Calculated properties

| Compound | Symmetry | Case | Theory | Remark | Cleavage energy [J/m²] |
|---|---|---|---|---|---|
| BiTaS4 | Cm | nanosheet, 3 layers | PBE+D3(BJ) | doubtful: the cells may differ in a second way, such as a distortion that only some of them made, so their differences needn't come from the stated change | 0.45 |
| 2H-SnS2 | P-3m1 | sheet, 5 layers | PBE+D3(BJ) | - | 0.34 |
| TiZrNTe2 | R3m | nanosheet, 2 layers | PBE+D3(BJ) | - | 0.62 |
| ferrous chloride | R-3m | nanosheet, 1 layer | rev-vdW-DF2 | - | 0.24 |
| MnBi2Se2Te2 | R-3m | nanosheet, 1 layer | PBE+D3(BJ) | - | 0.43 |
| PbSiCSn | Pmm2 | nanosheet, 3 layers | rev-vdW-DF2 | - | 0.33 |
| Ga4Te2SeS | Cm | sheet, 2 layers | PET-OMat-S+D3(BJ) (machine-learned potential) | - | 0.31 |
| Bi3Se4 | R-3m | nanosheet, 2 layers | r2SCAN+D4 | - | 0.23 |
| Bi2Te2Se | R-3m | sheet, 2 layers | PBE+D3(BJ) | - | 0.44 |
| ordered InSe0.5S0.5 | Cm | nanosheet, 2 layers | PBE+D3(BJ) | - | 0.31 |
| ordered In0.5Ga0.5O | P3m1 | nanosheet, 3 layers | PBE+D3(BJ) | doubtful | 0.33 |
| 3R-molybdenum diselenide | - | nanosheet, 1 layer | r2SCAN+D3(BJ) | - | 0.44 |
| arsenic selenide | C2/m | nanosheet, 2 layers | PBE+D3(BJ) | - | 0.52 |
| HfNbS4 | P2/m | nanosheet, 2 layers | PBE+D3(BJ) | - | 0.53 |
| r-boron nitride | - | nanosheet, 4 layers | LDA | - | 0.17 |
| ordered GaTe0.5Se0.5 | P3m1 | nanosheet, 2 layers | PBE+D3(BJ) | - | 0.32 |
| PbZrS2F2 | P4mm | sheet, 2 layers | MACE-MPA-0+D3(BJ) (machine-learned potential) | - | 1.12 |
| antimony triselenide | Pnma | nanosheet, 1 layer | PET-OMAD-S+D3(BJ) (machine-learned potential) | - | 0.90 |
| ordered Cd0.5Zn0.5Cl2 | C2/m | nanosheet, 3 layers | PBE+D3(BJ) | - | 0.21 |
| ordered In0.5Ga0.5Se | Cm | nanosheet, 2 layers | PBEsol+D3 | - | 0.64 |
| SnPtS4 | P2/m | nanosheet, 3 layers | PBE+D3(BJ) | - | 0.44 |
| InGaSSe | R3m | sheet, 2 layers | PBE+D3(BJ) | - | 0.32 |
| gallium(II) sulfide | R-3m | nanosheet, 2 layers | PET-OMat-S+D3(BJ) (machine-learned potential) | - | 0.30 |
| ScInSe3 | P3m1 | nanosheet, 2 layers | PET-OMat-S+D3(BJ) (machine-learned potential) | - | 0.48 |